Computed values

Formula  Symmetry  Theory  Result
Cu2MnHfS4  Pmn21  PET-OMat, harmonic, on a structure that the potential relaxed and DFT didn't  lowest zone-center optical phonon frequency (MLIP, imaginary shown as negative) -15 1/cm; ML-potential frequency of the top Gamma-point phonon excluding the LO shift 371 1/cm; phonon ω_min over cell-doubling q (ML potential, < 0 if imaginary) -14 1/cm; MLIP minimum phonon frequency ω_min (negative if imaginary, otherwise 0) -15 1/cm; maximum phonon frequency (machine-learning potential) 374 1/cm
F6 Mg1 Mn1 Na2  P21/c  a learned potential, harmonic, on a structure that the potential relaxed and DFT didn't  lowest zone-center optical phonon frequency (MLIP, imaginary shown as negative) 30 1/cm; ML-potential frequency of the top Gamma-point phonon excluding the LO shift 497 1/cm; phonon ω_min over cell-doubling q (ML potential, < 0 if imaginary) 56 1/cm; MLIP minimum phonon frequency ω_min (negative if imaginary, otherwise 0) 0 1/cm; maximum phonon frequency (machine-learning potential) 544 1/cm; mean phonon frequency ⟨ω⟩ (MLIP) 257 1/cm
Bi1 Cu5 Y2  Amm2  PET-MAD, harmonic, on a structure that the potential relaxed and DFT didn't  lowest zone-center optical phonon frequency (MLIP, imaginary shown as negative) 6 1/cm; ML-potential frequency of the top Gamma-point phonon excluding the LO shift 281 1/cm; phonon ω_min over cell-doubling q (ML potential, < 0 if imaginary) 3 1/cm; MLIP minimum phonon frequency ω_min (negative if imaginary, otherwise 0) 0 1/cm; maximum phonon frequency (machine-learning potential) 296 1/cm; mean phonon frequency ⟨ω⟩ (MLIP) 138 1/cm